r²SCAN+D3(BJ) gives C10H18Br2N4S2Sn [P-1] (+2.4% uniaxial strain along [010]) (remark: doubtful: the cells may differ in a second way, such as a distortion that only some of them made, so their differences needn't come from the stated change) an electron effective mass of 2.49 electron masses. SCAN+rVV10 gives Mg3ZnSi2O8 [P-3m1] an electron effective mass of 0.40 electron masses. r2SCAN predicts that strontium niobium oxynitride [I4cm] has an electron effective mass of 0.62 electron masses. r2SCAN predicts that In3Al2As4Sb [Imm2] has an electron effective mass of 0.06 electron masses.